{"formula": "Y2Pd5Ga5 intermetallic", "sg": "Pmmm", "xc": "DFT-r2SCAN", "imaginary dielectric function ε_2 (interband only) at 0.5 eV": 111, "imaginary dielectric function ε_2 (interband only) at 0.75 eV": 62, "imaginary dielectric function ε_2 (interband only) at 1 eV": 29, "imaginary dielectric function ε_2 (interband only) at 1.25 eV": 16, "imaginary dielectric function ε_2 (interband only) at 1.5 eV": 11, "imaginary dielectric function ε_2 (interband only) at 2 eV": 8.6}
{"formula": "copper tungsten selenide", "sg": "P-42m", "xc": "DFT-r2SCAN", "NLO coefficient d_powder [pm/V]": 12.3, "maximum second-order NLO coefficient d for co-polarized fundamental and SH waves [pm/V]": 16.8, "Miller coefficient [pm/V]": 0.069}